- Ca2AlF7 in Pnma, No. 62: r2SCAN+rVV10 static ε_r 6
- MgZn3O4 in Cm, No. 8, nitrogen on the oxygen site, Wyck. 2a, frac. coords. 0.31 0 0.3: r2SCAN with HSE06 band edges no-phonon line energy for hole trapping by the defect in charge state -1 1.83 eV, reorganisation energy λ for hole capture by a centre of charge -1 0.52 eV, mean phonon energy ħω for hole capture at q = -1 47 meV, Huang–Rhys factor (lower bound) for hole capture in the -1 charge state 11.0, classical nonradiative hole-trapping barrier (defect charge -1 before capture) 0.84 eV, emission peak energy for radiative hole capture in charge state -1 1.32 eV
- Rb2NiS2 in Immm, No. 71: r2SCAN+rVV10 average net Bader charge per Rb atom 0.77 e, average net Bader charge per Ni atom 0.45 e, average net Bader charge per S atom -1.00 e
- Sr2Rh4AgSn3 in P-4m2, No. 115: r2SCAN volume per atom 22 Å³/atom
- MgP2 in P43212, No. 96, carbon on the phosphorus site, 8b site (0.02, 0.02, 0.63): r2SCAN with HSE06 band edges donor level (+/0) above E_v 0.38 eV, donor level (+/0) below E_c 1.77 eV, acceptor level (0/-) above E_v 1.01 eV, acceptor level (0/-) below E_c 1.15 eV
- Y8PtP3Te4 in R-3m: r2SCAN+rVV10 maximum ρλ over the transport axes 41.5 ×10⁻¹⁶ Ω m², charge-current spin polarization P_j -15 %
- In5Ga2Sn4 in C2/m, No. 12, germanium on the tin site (8-fold site), sublattice concentration 1/12: MS-B86bl mean density of states in a window of roughly ±0.4 eV centred on E_F 0.457 states/eV per atom
- BiMnGeO5 in C2/c, No. 15: r2SCAN+U and HSE06 (remark: has imaginary modes) electronic dielectric constant 4.79, index of refraction 2.19, birefringence Δn 0.096, electronic zero-frequency reflectivity R(0) 0.139, electronic polarizability α_e 13.4 Å³ per formula unit, highest polar LO phonon frequency 827 cm-1
- TiPtGa in P63/mmc, No. 194: PBEsol bulk modulus B 181 GPa
- Al3C2N in R-3m, No. 166: r2SCAN volume per atom 11 Å³/atom
- K2Mg2PAs in P4mm, No. 99: r2SCAN conduction-band effective mass 0.20 mₑ
- CdAlSiN3 in P21, No. 4, biaxially strained by +1.5% in the (100) plane: HSEsol frequency of the lowest Γ-point optical mode (negative values denote imaginary frequencies) 114.8 cm-1
- cobalt distannide in I4/mcm, No. 140, ε_[100] = -1.2%, uniaxial: r2SCAN (remark: without LO-TO splitting) highest Γ-point phonon frequency 228 cm-1
- Co3Ga2Ge in Cmmm: r2SCAN F_vib including zero-point energy at 50 K 33 meV atom⁻¹, F_vib including zero-point energy at 100 K 31 meV atom⁻¹, F_vib including zero-point energy at 200 K 15 meV atom⁻¹, F_vib including zero-point energy at 298 K -12 meV atom⁻¹, F_vib including zero-point energy at 600 K -136 meV atom⁻¹, F_vib including zero-point energy at 1000 K -361 meV atom⁻¹
- Si4GeSn3 in Pmm2, No. 25, cobalt on the silicon site (site 3 of 3), sublattice concentration 1/16: optPBE-vdW mean density of states in a window of roughly ±0.4 eV centred on E_F 0.189 states/eV per atom
- Tl2WCl6 in I4/mmm, No. 139: r2SCAN+U+rVV10 distance to the convex hull 0.0 meV atom⁻¹, density 5.69 g/cm³